First-principles data

- EuNaSiO4 (Pnma): r2SCAN distance between the nearest silicon and oxygen atoms 1.62 Å, distance between the nearest europium and oxygen atoms 2.25 Å, distance between the nearest sodium and oxygen atoms 2.37 Å
- CrSb3P6O24 (R3): r²SCAN+U bulk modulus B 72 GPa
- Fm-3m SrO(100) on F-43m BN(100): r²SCAN+rVV10 with HSE06 band edges valence band lineup (SrO measured from BN) -3.17 eV, conduction band lineup (SrO measured from BN) -4.19 eV
- Cu2GeTeS2 (Imm2): r2SCAN bulk modulus B 71 GPa